DFT results

| Formula | Space group | Case | Method | Remark | Result | expt. |
|---|---|---|---|---|---|---|
| a-Se$_{0.36}$As$_{0.32}$Ge$_{0.32}$ | - | - | r2SCAN+rVV10 | a learned potential made the glass | vibrational entropy at room temperature 4.63 k_B per atom; zero-point vibrational energy 28.3 meV per atom | - |
| monoclinic RhBiAs | No. 14 | - | r²SCAN | - | energy above the hull (EAH) 0.0 meV per atom; E$_{coh}$ 3.94 eV/atom; density of states at the Fermi energy 0.06 per eV per atom; Sommerfeld constant without mass enhancement 0.42 mJ/(mol K²); calculated density 10.2 g/cm^3; DFT+SOC formation energy -0.379 eV/atom | - |
| Rb2Li2GeO4 | P-1 | - | r2SCAN, harmonic | - | r2SCAN ratio of the top to the bottom of the first phonon gap (1 if gapless) 1.04; zero-point energy (r2SCAN) 61.0 meV per atom; vibrational contribution to the entropy at 298 K using the r²SCAN functional 218.7 J/(mol K) | - |
| Rb2NaZnF6 | Fm-3m | - | r²SCAN | - | energy above the hull (EAH) 0.0 meV per atom; E$_{coh}$ 3.58 eV/atom; density of states at the Fermi energy 0.63 per eV per atom; Sommerfeld constant without mass enhancement 14.9 mJ/(mol K²); calculated density 4.17 g/cm^3 | - |
| rhombohedral Nb$_{2}$AlC | No. 166 | (0001) in-plane biaxial strain of +3% | PBEsol+DMFT | - | electronic heat capacity coefficient 4.964 mJ/(mol K²) | unstrained Nb2AlC (MAX phase, P63/mmc): Sommerfeld coefficient = 6 mJ/(mol K²) (low-temperature heat capacity) |
| triclinic Zr$_{4}$Ni | No. 2 | - | r²SCAN | - | energy above the hull (EAH) 48 meV per atom; E$_{coh}$ 5.62 eV/atom; density of states at the Fermi energy 1.01 per eV per atom; Sommerfeld constant without mass enhancement 11.90 mJ/(mol K²); calculated density 6.85 g/cm^3 | - |
| tetragonal Ca$_{2}$RhPd | No. 123 | - | r²SCAN | - | energy above the hull (EAH) 77 meV per atom; E$_{coh}$ 3.91 eV/atom; density of states at the Fermi energy 0.36 per eV per atom; Sommerfeld constant without mass enhancement 3.40 mJ/(mol K²); calculated density 5.89 g/cm^3 | - |
| Hf6ZrTiN2 | I4/mmm | - | PBEsol+DMFT | - | electronic heat capacity coefficient 24.27 mJ/(mol K²) | - |
| Zr5Zn2Sb | I4/mcm | - | r²SCAN | - | energy above the hull (EAH) 51 meV per atom; E$_{coh}$ 4.66 eV/atom; density of states at the Fermi energy 0.68 per eV per atom; Sommerfeld constant without mass enhancement 12.80 mJ/(mol K²); calculated density 7.01 g/cm^3; DFT+SOC formation energy -0.418 eV/atom | - |
| Ra2Cu3O4Cl2 | I4/mmm | - | r²SCAN | - | energy above the hull (EAH) 5 meV per atom; E$_{coh}$ 4.32 eV/atom; density of states at the Fermi energy 0.14 per eV per atom; Sommerfeld constant without mass enhancement 3.6 mJ/(mol K²); calculated density 5.63 g/cm^3; DFT+SOC formation energy -1.718 eV/atom | - |
| rhombohedral Ca$_{2}$YCu$_{2}$Al$_{7}$ | No. 166 | - | r²SCAN | - | energy above the hull (EAH) 17 meV per atom; E$_{coh}$ 3.84 eV/atom; density of states at the Fermi energy 0.36 per eV per atom; Sommerfeld constant without mass enhancement 10.2 mJ/(mol K²); calculated density 3.58 g/cm^3 | - |
| monoclinic Ba$_{2}$AgAu$_{6}$ | No. 5 | - | PET-MAD, harmonic, at constant volume, on a structure that the potential relaxed and DFT didn't | - | lattice specific heat C$_{v}$ at 298 K (harmonic phonons, ML potential) 221.4 J/(mol K) | - |
| PdGeTe | F-43m | - | PBEsol+DMFT | - | electronic heat capacity coefficient 0.792 mJ/(mol K²) | - |
| hexagonal Ta$_{6}$FeP$_{2}$ | No. 189 | shear strain of +3.38% between the [1$\bar{1}$00] and [11$\bar{2}$0] directions | PBEsol+DMFT | - | electronic heat capacity coefficient 17.640 mJ/(mol K²) | - |
| hexagonal ThIr$_{5}$ | No. 191 | - | r²SCAN | - | energy above the hull (EAH) 30 meV per atom; E$_{coh}$ 7.39 eV/atom; density of states at the Fermi energy 0.99 per eV per atom; Sommerfeld constant without mass enhancement 14.04 mJ/(mol K²); calculated density 18.75 g/cm^3; DFT+SOC formation energy -0.479 eV/atom | - |
| hexagonal Ag$_{2}$V$_{3}$S$_{6}$Se | No. 189 | - | PBEsol+DMFT | - | electronic heat capacity coefficient 18.17 mJ/(mol K²) | - |